First-principles data

[r2SCAN+D3(BJ)] ZrTiSe3Te [Pm, no. 6], Te_Ti^0 center (next to 6 Se), 24-atom supercell, referenced to the pure elements: defect formation energy = 4.1 eV
[DFT-HSE06] BaYPt2P2 [P-3m1, no. 164], P_i^0 center, 24-atom supercell, referenced to the pure elements (remark: doubtful: it includes the strain energy of another functional's geometry): defect formation energy = 1.8 eV
[DFT-r2SCAN] half-Heusler YbPdBi, Yb_i^0 center, 24-atom supercell, referenced to the pure elements (remark: doubtful): defect formation energy = -0.8 eV
[PET-OMat-S (machine-learned potential)] Hf3MoC2Si2 [P3m1, no. 156], V_C^0 center (next to 6 Hf), 32-atom supercell, referenced to the pure elements: defect formation energy = 3.1 eV
[DFT-r2SCAN] ZrNbCo4 [F-43m, no. 216], V_Co^0 center, 24-atom supercell, referenced to the pure elements: defect formation energy = 2.2 eV
[DFT-r2SCAN] SrNi4Sn2 [I4/mcm, no. 140], V_Ni^0 center, nickel chemical potential at its upper limit: defect formation energy = 0.5 eV
[DFT (LDA)] Rb2CdPb [Cmcm, no. 63], Rb_i^0 center, 32-atom supercell, referenced to the pure elements (remark: doubtful: it includes the strain energy of another functional's geometry): defect formation energy = 0.3 eV
[DFT-r2SCAN] NaMgAs [P4/nmm], neutral Na vacancy, Na-rich: defect formation energy = 2.0 eV